First-principles data

Formula & Symmetry & Theory & Result \\
\hline
RbSbBr4 & Pnna & r²SCAN+rVV10 & conventional cell volume 868.6 Å³; number of atoms in the cell 24 \\
orthorhombic Cs3RbBr4F4 & #38 & PBEsol & conventional cell volume 698.6 Å³; number of formula units Z 2 \\
monoclinic ordered SnSe0.5Te0.5 & #11 & rev-vdW-DF2 & conventional cell volume 476.3 Å³; number of atoms in the cell 16; volume per atom 29.77 Å³ \\
trigonal Ir2Si3 & #164 & SevenNet-l3i5 (machine-learned potential) & conventional cell volume (5 atoms) 75.72 Å³ \\
triclinic Mg6FeCoC8 & #2 & PBEsol & conventional cell volume (16 atoms) 182.9 Å³ \\
tetragonal LiZr2In3 & #123 & PBE & conventional cell volume (6 atoms) 125.6 Å³ \\
AgCu3Au4Sn4 & C2/m & r²SCAN+D3(BJ)-ATM & conventional cell volume 443.2 Å³; number of formula units Z 2; volume per atom 18.47 Å³ \\
trigonal SrSiNbVO8 & #143 & r2SCAN & conventional cell volume 168.1 Å³; number of formula units Z 1 \\
tetragonal caesium perrhenate & #141 & r²SCAN+rVV10 & conventional cell volume 494.9 Å³; number of formula units Z 4 \\
monoclinic In12NbSb3O28 & #12 & HSE06 & conventional cell volume (88 atoms) 1067 Å³ \\
Rb12IClBr10 & C2/m & CHGNet 0.3.0+D3(BJ) (machine-learned potential) & conventional cell volume (48 atoms) 1707 Å³; volume per atom 35.56 Å³ \\
rhombohedral CdHfN2 & #166 & r2SCAN & conventional cell volume (hexagonal axes) 152.1 Å³; number of atoms in the cell 12 \\
cubic cadmium(II) sulfide & #216 & Stillinger-Weber (force field) & conventional cell volume (8 atoms) 198.7 Å³ \\
rhombohedral K3LiNb4O12 & #160 & PBEsol & conventional cell volume (hexagonal axes) 762.4 Å³; number of formula units Z 3 \\
CsRbSrSe2O8 & R3m & PBEsol & conventional cell volume (hexagonal axes, 39 atoms) 661.0 Å³ \\
hexagonal YPbPI2 & #187 & rVV10 & conventional cell volume (Z = 1) 212.0 Å³ \\